First-principles data

Within r2SCAN+rVV10 and r2SCAN, ordered Sr0.5Ca0.5S (P4/nmm) is found to have a hole Fröhlich coupling constant of 2.27, a stabilisation energy of the hole polaron of 91 meV, a m* (hole polaron) of 1.3 m₀ and an average longitudinal optical (LO) phonon energy of 39 meV.
Within r2SCAN, MgTaNbO6 (P21212) is found to have a hole Fröhlich coupling constant of 5.24, a stabilisation energy of the hole polaron of 450 meV and an average longitudinal optical (LO) phonon energy of 79 meV.
Within r2SCAN, K3ReO2(CN)4 (P-1) is found to have a hole Fröhlich coupling constant of 19.3 and an average longitudinal optical (LO) phonon energy of 28 meV.
cesium diuranate (C2/m) was studied in r2SCAN, where its hole Fröhlich coupling constant equals 6.37 and its average longitudinal optical (LO) phonon energy equals 49 meV.
Within r2SCAN+rVV10 and r2SCAN, wurtzite aluminum antimonide is found to have a hole Fröhlich coupling constant of 0.138, a stabilisation energy of the hole polaron of 5.8 meV, a m* (hole polaron) of 0.56 m₀ and an average longitudinal optical (LO) phonon energy of 42 meV.
Within r2SCAN+rVV10 and r2SCAN, WMo2S6 (P3m1) is found to have a hole Fröhlich coupling constant of 0.008, a stabilisation energy of the hole polaron of 0.39 meV, a m* (hole polaron) of 0.82 m₀ and an average longitudinal optical (LO) phonon energy of 48 meV.
AgInGa4Te8 (C2) was studied in r2SCAN+rVV10 and r2SCAN, where its hole Fröhlich coupling constant equals 0.397, its stabilisation energy of the hole polaron equals 8.0 meV and its average longitudinal optical (LO) phonon energy equals 20 meV.
ordered MoSe0.5S1.5 (P-6m2) was studied in r2SCAN+rVV10 and r2SCAN, where its hole Fröhlich coupling constant equals 0.017, its stabilisation energy of the hole polaron equals 0.68 meV and its m* (hole polaron) equals 0.77 m₀.